Computed values

Within r2SCAN+rVV10, trigonal GdDyCCl2 in P3m1 is found to have a mean atomic volume of 22.0 Å³ per atom.